We ran r2SCAN with HSE06 band edges on a sulfur antisite on the selenium site (S_Se) in Al2Cu2SeS3 (C2) (at the chemical potential limit most favorable to the defect) and found that its defect formation energy E^f for a mid-gap Fermi level is 0.00 eV.
When the tungsten molybdenum aluminum germanide W2MoAl4Ge2 (C2) is calculated with DFT-r2SCAN, the 5d-projected local density of states at the Fermi level per eV per tungsten atom is 0.64, the 4d-projected local density of states at the Fermi level per eV per molybdenum atom is 0.73, the 3p-projected local density of states at the Fermi level per eV per aluminum atom is 0.077, the 4s-projected local density of states at the Fermi level per eV per germanium atom is 0.014 and the 4p-projected local density of states at the Fermi level per eV per germanium atom is 0.056.
We ran HSE06+D3 on WCl3 (P-62m) and found that its ΔH_f is -0.85 eV/atom.
We ran DFT-r2SCAN on the calcium gold germanide CaAu2Ge (Cmcm) and found that its bare Drude plasma energy is 3.63 eV, its minimum unscreened plasma energy over polarizations is 3.13 eV, its lowest volume plasmon energy E_p is 12.63 eV, its solar-weighted absorptance of an optically thick sample is 45 %, its luminous transmittance of a 10 nm thick film is 25 % and its bandwidth of hyperbolic dispersion is 0.00 eV.
We ran DFT-r2SCAN on SrNi2Rh3 (P6/mmm) and found that its ε_2 at 0.5 eV excluding the intraband (Drude) term is 95, its ε_2 at 0.75 eV excluding the intraband (Drude) term is 66, its ε_2 at 1 eV excluding the intraband (Drude) term is 53, its ε_2 at 1.25 eV excluding the intraband (Drude) term is 45, its ε_2 at 1.5 eV excluding the intraband (Drude) term is 35 and its ε_2 at 2 eV excluding the intraband (Drude) term is 24.
When hole transport in barium copper zirconium sulfide Ba2Cu2ZrS5 (C2/m) is calculated with r2SCAN + spin-orbit coupling (remark: The undoped crystal's own electrons and holes change the coefficient by 10 μV/K or more up to 10¹⁹ per cm³ at 600 K and up to 10²⁰ at 900 K, and the second set's often at heavier doping and lower temperature too. Those values, of which some even have their sign reversed, hang on the gap, and on giving electrons and holes the same relaxation time. r2SCAN usually makes a gap too narrow. HSE06 gives these bands a gap of 0.95 eV), the Seebeck coefficient (1e+18 cm⁻³ doping, 900 K) is -58 μV K⁻¹, the Seebeck coefficient (1e+19 cm⁻³ doping, 900 K) is 9 μV K⁻¹, the Seebeck coefficient (1e+20 cm⁻³ doping, 900 K) is 253 μV K⁻¹ and the Seebeck coefficient (1e+21 cm⁻³ doping, 900 K) is 146 μV K⁻¹.
When EuPdGa3 (Cmcm) is calculated with DFT-r2SCAN, the free-carrier plasma frequency is 3.11 eV, the root mean square (RMS) electron velocity on the Fermi surface is 4.28 ×10⁵ m/s, the electrical resistivity times electron MFP is 23.2 ×10⁻¹⁶ Ω m², the minimum plasma energy ħω_p is 2.95 eV, the ω_p,max is 3.28 eV and the figure of merit ρλ along the optimal transport axis is 22.3 ×10⁻¹⁶ Ω m².
When hole transport in barium zirconium oxide Ba4Zr3O10 (I4/mmm) is calculated with r2SCAN + spin-orbit coupling, the Seebeck coefficient (1e+18 cm⁻³ doping, 300 K) is 748 μV K⁻¹, the Seebeck coefficient (1e+19 cm⁻³ doping, 300 K) is 550 μV K⁻¹, the Seebeck coefficient (1e+20 cm⁻³ doping, 300 K) is 352 μV K⁻¹ and the Seebeck coefficient (1e+21 cm⁻³ doping, 300 K) is 161 μV K⁻¹.
When the orthorhombic scandium(III) telluride (001)/zinc-blende zinc telluride (110) heterojunction is calculated with r2SCAN+rVV10 with HSE06 band edges, the band offset VBM(Sc2Te3) − VBM(ZnTe) is 0.45 eV and the band offset CBM(Sc2Te3) − CBM(ZnTe) is -1.26 eV.
When the (201) face of scandium sulfide Sc4S3 (Cmmm) is calculated with DFT-r2SCAN, the E_surf is 0.72 J m-2.
We ran r2SCAN+rVV10 on CuSr2GeSi2 (Pmm2) and found that its V/N is 22.7 A^3/atom.
When La2CuZn3 (Pmm2) is calculated with DFT-r2SCAN, the volume-normalized absorption cross section of a small nanosphere in water (400–700 nm) is 28 μm²/μm³ and the volume-normalized absorption cross section of a small nanosphere in water (700–1350 nm) is 4.3 μm²/μm³.